DFT results

We ran r2SCAN+rVV10 on CuHg2AlS4 (I-4) and found that its highest AO figure of merit for longitudinal acoustic waves is 112.60 10⁻¹⁵ s³/kg, its max. Brillouin FOM (n⁷p²/ρv) is 1213 10⁻⁹ m² s/kg, its dn_avg/dP is -19.78 10⁻³ per GPa and its max. stress optical coefficient (SOC) is 56.17 per TPa.
We ran DD-RSH-CAM with spin-orbit coupling on Be4 Se1 Te3 (P-4m2) and found that its calculated E_gap is 2.59 eV.
We ran PBEsol on Cr1 O2 Sn1 (P63/mmc) ((11-20) plane strained biaxially by -0.75%) and found that its min. optical phonon freq. at Γ (imag. as negative) is 33.55 1/cm.
We ran r2SCAN with HSE06 band edges on Sr vacancy in rock-salt SrO (Fm-3m) and found that its number of singly occupied orbitals in the -1 charge state is 1 and its number of singly occupied orbitals in the -2 charge state is 0.00.
We ran r2SCAN+D3(BJ) on a neutral Se vacancy (V_Se) (site 3 of 4) in Pt3 Se8 Ti1 (P-3m1) (36-atom cell, chemical potentials of the pure elements) and found that its formation energy is 2.36 eV.
When gallium monotelluride (R-3m) (for T = 600 K) is calculated with r2SCAN+rVV10, the intragranular κ_lat along the a axis (grain size 100 nm) is 4.0 W/m·K, the intragrain lattice thermal conductivity along b for a grain size of 100 nm is 4.0 W/m·K and the lattice thermal conductivity along the c axis within a single 100 nm grain is 0.43 W/m·K.
When Ag1 Au1 Pt3 (Cm) (Cm-type ordering) is calculated with PET-MAD-S 1.6 (machine-learned potential), the average volume per atom is 16.1 Å^3/atom.
When the Ge–N complex (Ge_La–N_O) in hexagonal lanthanum sesquioxide (P-3m1) is calculated with HSE06, the metastable (3+/4+) thermodynamic transition level above the valence band edge is 1.56 eV, the metastable (3+/4+) thermodynamic transition level below the conduction band edge is 3.74 eV, the metastable (1+/2+) thermodynamic transition level above the valence band edge is 2.59 eV, the metastable (1+/2+) thermodynamic transition level below the conduction band edge is 2.71 eV, the metastable (0/1+) thermodynamic transition level above the valence band edge is 1.55 eV and the metastable (0/1+) thermodynamic transition level below the conduction band edge is 3.75 eV.